Calculated properties

compound & symmetry & case & method & result \\
\hline
groatite (NaCaMn$_{2}$(HPO$_{4}$)$_{2}$(PO$_{4}$)) & - & 300 K & r2SCAN+U & cubic forces at classical thermal displacements percent of harmonic 14; four phonon percent of heat carrying phonons scattering 15; tunnelling percent of conductivity 25 \\
I4$_{1}$/amd HfSiO$_{4}$(101)/I-4 BAsO$_{4}$(100) interface & - & - & r2SCAN+rVV10 with HSE06 band edges & valence offset (film less substrate) 4.31 eV; conduction offset (film less substrate) 4.85 eV \\
NaLaTe2O8 & I-4 & - & r2SCAN with spin–orbit coupling & r2SCAN gap with the coupling 3.13 eV \\
magnesium iron hexahydride & Fm-3m & - & HSE06+BSE & reflectance at 589 nm 14.54 %; refractive index at 589 nm 2.233 \\
CdAl2Se4 & I-4 & on the lattice of CdAl2S4 & LDA & hole mass (harmonic mean over directions) 0.315 m_e \\
monoclinic strontium orthosilicate(010) surface & - & outermost layer half a plane of Sr$_{2}$O$_{2}$, subsurface Sr & r²SCAN & surface energy 0.96 J/m² \\
Sr$_{2}$NiAuP$_{2}$ & P-6m2 & - & r²SCAN & interband ε2 (3 eV) 5.9; interband ε2 (5 eV) 5.9 \\
Sr$_{3}$SnAs$_{4}$ & Pnma & arsenic-site phosphorus ($\mathrm{P_{As}}$), 4c position, (x, y, z) = (0.18, 0.25, 0.79), growth chemical potentials minimizing the defect's E$_{form}$ & r2SCAN+rVV10 with HSE06 band edges & formation energy with Fermi level in mid gap 0.03 eV \\